DFT results

With HSE06 hybrid DFT, we obtain for Te3Se (space group C2/m) a density of 6.60 g/cm³ and an energy above competing phases of 185 meV/atom.